First-principles data

r2SCAN+rVV10 predicts that calcium iodide (CaI$_{2}$) [P$\bar{3}$m1] (temperature: 300 K) has a median speed (heat carriers along the best direction) of 1.2 km/s and a median lifetime (heat carriers along the best direction) of 12 ps. r2SCAN+U predicts that titanium(IV) sulfite (Ti(SO$_{3}$)$_{2}$) [P2$_{1}$/c] (temperature: 300 K) has a median speed (heat carriers along the best direction) of 2.1 km/s. r2SCAN+rVV10 gives IrS4 [P21/c] (at 600 K) a median speed (heat carriers along the worst direction) of 1.3 km/s and a median lifetime (heat carriers along the worst direction) of 38 ps. r2SCAN gives AgPd$_{2}$S$_{3}$ [P$\bar{3}$m1] (temperature: 600 K) a median speed (heat carriers along the best direction) of 1.3 km/s and a median lifetime (heat carriers along the best direction) of 1.8 ps. r2SCAN gives PrCd$_{3}$P$_{3}$ [P6$_{3}$/mmc] (temperature: 300 K) a median speed (heat carriers along the worst direction) of 1.4 km/s and a median lifetime (heat carriers along the worst direction) of 5.1 ps. r2SCAN+rVV10 predicts that AgS$_{2}$ [C2/m] (temperature: 600 K) has a median speed (heat carriers along the best direction) of 1.8 km/s and a median lifetime (heat carriers along the best direction) of 3.9 ps. r2SCAN predicts that CuMoO4 [P-1] (at 600 K) has a median speed (heat carriers along the best direction) of 2.6 km/s and a median lifetime (heat carriers along the best direction) of 3.1 ps. r2SCAN+U gives alpha-sodium manganese dioxide [C2/m] (temperature: 300 K) a median speed (heat carriers along the best direction) of 3.8 km/s and a median lifetime (heat carriers along the best direction) of 4.0 ps. r2SCAN predicts that strontium metatantalate (SrTa$_{2}$O$_{6}$) [C2/m] (temperature: 300 K) has a median speed (heat carriers along the best direction) of 2.2 km/s and a median lifetime (heat carriers along the best direction) of 11 ps. r2SCAN+U predicts that MgMnTeO$_{6}$ [P312] (temperature: 300 K) has a median speed (heat carriers along the worst direction) of 2.2 km/s and a median lifetime (heat carriers along the worst direction) of 13 ps. r2SCAN+U predicts that cadmium manganite (CdMn$_{2}$O$_{4}$) [I4$_{1}$/amd] (temperature: 600 K) has a median speed (heat carriers along the best direction) of 2.3 km/s and a median lifetime (heat carriers along the best direction) of 3.3 ps. r2SCAN predicts that MgZnSi$_{2}$O$_{6}$ [C2/c] (temperature: 600 K) has a median speed (heat carriers along the worst direction) of 2.2 km/s and a median lifetime (heat carriers along the worst direction) of 3.0 ps. r2SCAN+U predicts that Y$_{2}$Co(SO$_{4}$)$_{2}$(TeO$_{3}$)$_{2}$ [P$\bar{1}$] (temperature: 300 K) has a median speed (heat carriers) of 2.4 km/s. r2SCAN predicts that RbErO$_{2}$ [R$\bar{3}$m] (temperature: 300 K) has a median speed (heat carriers along the worst direction) of 1.6 km/s and a median lifetime (heat carriers along the worst direction) of 12 ps. r2SCAN+rVV10 gives Ba$_{2}$Ca$_{2}$BiAsO [I4mm] (temperature: 600 K) a median speed (heat carriers along the best direction) of 1.9 km/s and a median lifetime (heat carriers along the best direction) of 5.8 ps. r2SCAN predicts that Ca3YRhO6 [R-3c] (at 300 K) has a median speed (heat carriers along the worst direction) of 2.3 km/s and a median lifetime (heat carriers along the worst direction) of 3.4 ps.